Task: estimate the DFT (r2SCAN) result for a (110) slab of AlZrSc (I4mm) (11.1 Å film).
Answer: work function 3.62 eV

Q: What does DFT (r2SCAN) give for CoRbC4O4 (C2/c)?
A: The net magnetic moment is 0.00 μB/atom.

Q: What does DFT (r2SCAN) give for Ga3Cu4Ge (R3)?
A: The formation energy is 0.05 eV/atom.

Task: estimate the r2SCAN+rVV10 result for In4HgP4S (R3m).
Answer: mean on site force constant (Hg) 69 N/m, mean on site force constant (In) 149 N/m, mean on site force constant (P) 168 N/m and mean on site force constant (S) 109 N/m

Q: What does HSE06 with spin–orbit coupling give for p-type transport in K3B12H12I (R-3m)?
A: The Seebeck coefficient at 300 K (doping 1e+18 per cm³) is 705 μV/K, the Seebeck coefficient at 300 K (doping 1e+19 per cm³) is 507 μV/K, the Seebeck coefficient at 300 K (doping 1e+20 per cm³) is 309 μV/K and the Seebeck coefficient at 300 K (doping 1e+21 per cm³) is 109 μV/K.

Q: What does r2SCAN+rVV10 give for C14H12N2O (P-1)?
A: The field gradient Vzz (O) is -12.6 ×10²¹ V/m², the field gradient's asymmetry (O) is 0.79, the quadrupole coupling size (O) is 7.79 MHz and the highest NQR line (O) is 2.13 MHz.

Q: What does DFT (r2SCAN) give for BiPd5Mg4 (P4/mmm)?
A: The bulk modulus is 103 GPa.

Q: What does DFT (r2SCAN) give for BaK2S12O12 (P2/c)?
A: The field gradient Vzz (Ba) is 3.86 ×10²¹ V/m², the field gradient's asymmetry (Ba) is 0.82, the quadrupole coupling size (Ba) is 22.0 MHz and the highest NQR line (Ba) is 12.2 MHz.

Task: estimate the DFT (r2SCAN) result for GaFe8Hf3 (R3m).
Answer: bulk modulus 150 GPa

Task: estimate the DFT (r2SCAN) result for Cu2SiSe3 (Cmc2_1) (remark: signs depend on the cell's orientation).
Answer: piezoelectric strain coefficient (d15) 0.8 pC/N, piezoelectric strain coefficient (d24) 3.0 pC/N, piezoelectric strain coefficient (d31) 1.0 pC/N, piezoelectric strain coefficient (d32) -0.6 pC/N and piezoelectric strain coefficient (d33) -1.6 pC/N

Task: estimate the DFT (r2SCAN) result for Cu2CeRbP2 (P-3m1).
Answer: net magnetic moment 0.00 μB/atom

Q: What does r2SCAN+rVV10 give for 1L MoSe2 in contact with Al (110)?
A: The unrelaxed work of separation is 0.546 J/m², the spacing is 2.68 Å and the work function of the contact is 4.09 eV.

Q: What does r2SCAN with spin–orbit coupling give for holes in KPrTe2 (R-3m)?
A: The Seebeck coefficient at 300 K (doping 1e+18 per cm³) is 398 μV/K, the Seebeck coefficient at 300 K (doping 1e+19 per cm³) is 210 μV/K, the Seebeck coefficient at 300 K (doping 1e+20 per cm³) is 80 μV/K and the Seebeck coefficient at 300 K (doping 1e+21 per cm³) is 29 μV/K.

Q: What does r2SCAN+rVV10 give for K2Pt (110) covered by TmIn3 (110) (remark: this method failed a lab check: work of separation)?
A: The work of separation is 1.33 J/m².

Q: What does r2SCAN with spin–orbit coupling give for n-type carriers in CaBaO2 (Pnma)?
A: The Seebeck coefficient at 600 K (doping 1e+18 per cm³) is -554 μV/K, the Seebeck coefficient at 600 K (doping 1e+19 per cm³) is -356 μV/K, the Seebeck coefficient at 600 K (doping 1e+20 per cm³) is -171 μV/K and the Seebeck coefficient at 600 K (doping 1e+21 per cm³) is -67 μV/K.

Task: estimate the vdW-DF3-opt1 result for CaICl (C2/m).
Answer: formation energy -2.32 eV/atom

Task: estimate the hybrid DFT (HSE06) result for Np3O8F2 (P-1).
Answer: calculated least direct gap 3.38 eV

Task: estimate the DFT (r2SCAN) result for InNb3 (P4/mmm).
Answer: Drude plasma energy (mean over directions) 3.831 eV, Drude plasma energy (in the basal plane) 4.197 eV, Drude plasma energy (along c) 2.965 eV, resistivity times mean free path, ρλ (mean over directions) 15.76 10⁻¹⁶ Ω m², resistivity times mean free path, ρλ (in the basal plane) 13.62 10⁻¹⁶ Ω m² and resistivity times mean free path, ρλ (along c) 22.97 10⁻¹⁶ Ω m²

Task: estimate the DFT (r2SCAN) result for ReTi2 (I4/mmm).
Answer: largest atomic moment 0.49 μB, magnetisation 0.31 T, size of the spin polarisation at Fermi level 30 % and lead of parallel spins over the best other order 6 meV per magnetic atom

Task: estimate the DFT (r2SCAN) result for schafarzikite-type MgSb2O4.
Answer: hole mass (in the ab plane) 2.4 m_e and hole mass (along c) 1.9 m_e

Task: estimate the DFT (r2SCAN) result for CuAu2Zn8 (C2/m).
Answer: states at the Fermi level per eV per atom of its element (Cu 3d) 0.068, states at the Fermi level per eV per atom of its element (Au 5d) 0.055 and states at the Fermi level per eV per atom of its element (Zn 3d) 0.005

Q: What does DFT (r2SCAN) give for PdAl3 (P21/m)?
A: The field gradient Vzz (Pd) is -4.85 ×10²¹ V/m², the field gradient's asymmetry (Pd) is 0.61, the quadrupole coupling size (Pd) is 77.5 MHz and the highest NQR line (Pd) is 21.9 MHz.

Task: estimate the EAM (force field) result for gamma-titanium aluminide.
Answer: volume 16.7 Å³/atom

Task: estimate the HSE06 with spin–orbit coupling result for n-type carriers in Mg2OS (Pmmn).
Answer: highest power factor over relaxation time (with a coefficient of at least 100 microvolt per K, 900 K) 35 ×10¹⁰ W/(m K² s)

Q: What does DFT-LDA give for AgIr5 (P4/mmm) (on the lattice of Ir5Cu)?
A: The calculated band gap is 0.00 eV.

Task: estimate the r2SCAN+rVV10 result for a (001) slab of Dy2Se2S (Pnma).
Answer: surface energy 0.91 J/m2

Q: What does DFT (r2SCAN) give for Sc2P3N7 (P-42_1m) (at 600 K)?
A: The median free path (heat carriers) is 17 nm, the median speed (heat carriers) is 5.5 km/s and the median lifetime (heat carriers) is 3.7 ps.

Task: estimate the DFT (r2SCAN) result for iridium-193 Mössbauer spectra of In5Ir2Hf4 (P2/m).
Answer: isomer shift against Ir metal (Ir) 1.42 mm/s

Task: estimate the r2SCAN+rVV10 result for C10H14CoN8O2 (P-1).
Answer: elastic constant (C45) 0.0 GPa, elastic constant (C46) -1.9 GPa and elastic constant (C56) 2.9 GPa

Q: What does DFT (r2SCAN) give for Cu at infinite dilution in Rh4Si5 (P2_1/m) (remark: it replaces Si; with a chemical potential of -0.1 eV for the replaced atom)?
A: The heat of solution from its element is -0.02 eV.

Task: estimate the DFT (r2SCAN) result for SnIn2Mg5 (Immm).
Answer: states at the Fermi level 0.36 per eV per atom

Q: What does DFT (r2SCAN) give for Sn2ZnO5 (Cmcm)?
A: The nearest neighbours (Zn–O) is 1.95 Å and the nearest neighbours (Sn–O) is 2.00 Å.